First-principles data

Formula & Symmetry & Method & Remark & Result \\
\hline
Y$_{5}$Bi$_{4}$Te & I4/m & r2SCAN+rVV10 & - & M$_{tot}$ per f.u. 0.00 μ_B \\
CeThO$_{4}$ & P4/mmm & r2SCAN & - & total spin moment 0.00 μB per formula unit \\
GdMgAsO & P4/nmm & v2-sregTM & another spin order may be lower & total spin moment 7.0 μB/formula unit \\
Y$_{3}$Pt$_{4}$Al$_{7}$ & Immm & PBE & - & magnetic moment 0.00 μB per formula unit \\
CsBaAsP$_{6}$ & P2$_{1}$ & PBEsol & - & magnetic moment 0.00 μB/formula unit \\
Ag$_{2}$BeGeO$_{4}$ & I$\bar{4}$ & HSE06 & - & magnetic moment 0.00 μB/formula unit \\
Y$_{2}$MoN$_{4}$ & Imma & r2SCAN & - & net magnetic moment 0.00 μB per formula unit \\
CsLiZnO$_{2}$ & C2/c & r2SCAN & - & net moment per formula unit 0.00 μB \\